Calculated properties

| crystal | space group | system | theory | remark | formation energy ΔEf with the Fermi level at the center of the bandgap [eV] |
|---|---|---|---|---|---|
| MoSeS | P3̄m1 | S on the Mo site (S_Mo), under the most favorable growth conditions for the defect | r2SCAN+rVV10 with HSE06 band edges | further charges may be stable | 3.78 |
| β-CaB₄O₇ | - | interstitial H (Hᵢ), under the most favorable growth conditions for the defect | r2SCAN with HSE06 band edges | - | 2.09 |
| Zn₃BeTe₄ | P4̄3m | Be-site Li (Li_Be), under the most favorable growth conditions for the defect | r2SCAN+rVV10 with HSE06 band edges | - | -0.47 |
| MnP4 | Cc | C on P's site, site 4a at 0.29 0.06 0.52, in the growth that favours it most | r2SCAN with HSE06 band edges | - | 1.58 |
| chalcopyrite ZnGeP₂ | I4̄2d | Zn-site Fe (Fe_Zn), under the most favorable growth conditions for the defect | r2SCAN with HSE06 band edges | - | 1.12 |
| Ag2HgSnTe2S2 | C2 | Li on Hg's site, in the growth that favours it most | r2SCAN+rVV10 with HSE06 band edges | - | 0.49 |
| KCuS | Pnma | S-site F (F_S), under the most favorable growth conditions for the defect | r2SCAN+rVV10 with HSE06 band edges | - | 2.86 |
| trigonal Mg₃Sb₂ | - | Mg-site Li (Li_Mg), 1a site (0, 0, 0), most favorable growth conditions for the defect | r2SCAN+rVV10 with HSE06 band edges | - | 0.06 |
| YTa₃O₉ | P2₁/m | vacant O site (Va_O), 2e site, x = 0.1, y = 0.25, z = 0.98, in the growth limit that most favours the defect | r2SCAN with HSE06 band edges | further charges may be stable; By its imaginary polar vibration the perfect crystal would distort at 0 K, and these numbers are for the undistorted form | -2.26 |
| orthorhombic Ca₂Si | - | interstitial H (Hᵢ), under the most favorable growth conditions for the defect | r2SCAN with HSE06 band edges | - | 0.84 |
| KBaYSi2O7 | P21/c | Sr on K's site, in the growth that favours it most | r2SCAN with HSE06 band edges | further charges may be stable | -0.65 |
| spurrite (Ca₅Si₂O₈(CO₃)) | - | O-site Cl (Cl_O), 4e site, x = 0.03, y = 0.15, z = 0.62, in the growth limit that most favours the defect | r2SCAN with HSE06 band edges | further charges may be stable | 2.49 |
| C-type Y₂O₃ | - | O-site F (F_O), under the most favorable growth conditions for the defect | r2SCAN with HSE06 band edges | further charges may be stable | -1.47 |
| Tm4O4(BO3)Cl | P21/c | N on O's site, site 4e at 0.27 0.11 0.96, in the growth that favours it most | r2SCAN with HSE06 band edges | - | 1.67 |
| Ba₂Ge₂Te₅ | Pna2₁ | interstitial H (Hᵢ), under the most favorable growth conditions for the defect | r2SCAN+rVV10 with HSE06 band edges | - | 1.29 |
| RbZn₂(HPO₄)(PO₄) | P1̄ | vacant O site (Va_O), 2i site at (0.15, 0.61, 0.88), under the growth conditions most favorable for the defect | r2SCAN with HSE06 band edges | further charges may be stable; From another starting structure this defect rearranged the whole cell, so a lower form exists, its energies are upper limits, and its levels may be wrong | 2.37 |